First-principles data

formula, space group, functional, shear modulus [GPa], Young's modulus [GPa], Poisson ratio, density [g/cm³], hydrostatic bulk modulus [GPa], universal anisotropy index
BaTi3(BO3)4, #5, r²SCAN+U, 55.7, 149, 0.33, 3.95, 135, 1.5